Computed values

Compound; Space group; Theory; MLIP-relaxed volume [Å^3/atom]; MLIP formation energy (MLIP-relaxed structures) [eV atom⁻¹]; Machine-learned force field energy above the hull of competing phases at MLFF-optimised geometries [meV atom⁻¹]
AuCdCuPd; P4/nmm; the learned potential PET-MAD, at its own relaxed structure and not DFT's; 15.99; -0.196; 64